Calculated properties

| Formula | Space group | Theory | Remark | Total magnetic moment per formula unit [μB] |
|---|---|---|---|---|
| orthorhombic LFP (LiFePO4) | Fdd2 | DFT (r2SCAN) | another spin order may be lower | 4.00 |
| Li4HgCdSn2S8 | Pm | r2SCAN+rVV10 | - | 0.00 |
| LaTiN2 | P4/nmm | r2SCAN+rVV10 | - | 0.00 |
| tetragonal LaZnSbO | P4/nmm | DFT (r2SCAN) | - | 0.00 |
| tetragonal Li2MgH4 (lithium magnesium hydride) | P4122 | DFT (r2SCAN) | - | 0.00 |
| UNi3 | P63/mmc | DFT (r2SCAN) | - | 1.9 |
| wolframite-type magnesium molybdate | P2/c | r2SCANh | - | 0.00 |
| tetragonal Mn-Rh-Ir compound MnRh2Ir | I-4m2 | DFT (r2SCAN) | - | 0.00 |
| tetragonal TiMnH4 (titanium manganese hydride) | P4/mmm | DFT (r2SCAN) | - | 0.00 |
| orthorhombic MoReN2F4 | Imm2 | r2SCAN+U | - | 0.00 |
| monoclinic TiNbTe3 (titanium niobium telluride) | Cm | r2SCAN+D4 | - | 0.9 |
| BAsO3 | P212121 | HSE06+D3 | - | 0.00 |